Q: What does SevenNet-0 (machine-learned potential) give for Au2O3F [#166]?
A: The unit cell volume (hexagonal axes, Z = 6) is 556.8 Å³ and the volume per atom is 15.47 Å³.

Task: estimate the optB88-vdW result for ZrMoSe3Te [#156].
Answer: unit cell volume 148.8 Å³ and number of atoms in the cell 6

Q: What does MACE-MPA-0 (machine-learned potential) give for AgCu2Al [#59]?
A: The unit cell volume (Z = 2) is 112.0 Å³.

Q: What does N12 give for V4Au2CN [P-3m1]?
A: The unit cell volume (Z = 1) is 96.35 Å³.

Q: What does PET-OMat-S (machine-learned potential) give for Ni6AgAl2 [#69]?
A: The unit cell volume is 433.1 Å³ and the number of formula units Z is 4.

Q: What does optB88-vdW give for dicalcium magnesium disilicate [#113]?
A: The unit cell volume is 307.9 Å³ and the number of atoms in the cell is 24.

Task: estimate the PBE result for AlGaSb2 [P-4m2].
Answer: unit cell volume 120.5 Å³, number of formula units Z 1 and volume per atom 30.12 Å³

Task: estimate the r2SCAN result for FeMoO5 [#8].
Answer: unit cell volume (14 atoms) 263.5 Å³

Q: What does r2SCAN give for Ho2InGe2 [#127]?
A: The unit cell volume is 222.8 Å³ and the number of atoms in the cell is 10.

Task: estimate the r2SCAN result for CuGeAsTe [#31].
Answer: unit cell volume 194.6 Å³, number of formula units Z 2 and volume per atom 24.32 Å³

Task: estimate the r²SCAN+rVV10 result for cadmium tetraphosphide [#14].
Answer: unit cell volume (10 atoms) 203.7 Å³

Q: What does r2SCAN give for Hf2ZrB4P [#187]?
A: The unit cell volume is 95.28 Å³, the number of formula units Z is 1 and the volume per atom is 11.91 Å³.